DFT-r2SCAN gives Ag$_3$TaS$_4$ (space group Pmn2$_1$) a constant-volume heat capacity at 50 K of 83.2 J/(mol K), a constant-volume heat capacity at 100 K of 128.8 J/(mol K), a constant-volume heat capacity at 200 K of 169.6 J/(mol K), a constant-volume heat capacity at 298 K of 184.0 J/(mol K), a constant-volume heat capacity at 600 K of 195.2 J/(mol K) and a constant-volume heat capacity at 1000 K of 198.4 J/(mol K). DFT-r2SCAN predicts that Ru2O5 (space group C2/m) has a constant-volume heat capacity at 50 K of 13.3 J/(mol K), a constant-volume heat capacity at 100 K of 42.7 J/(mol K), a constant-volume heat capacity at 200 K of 95.9 J/(mol K), a constant-volume heat capacity at 298 K of 126.7 J/(mol K), a constant-volume heat capacity at 600 K of 159.6 J/(mol K) and a constant-volume heat capacity at 1000 K of 168.7 J/(mol K).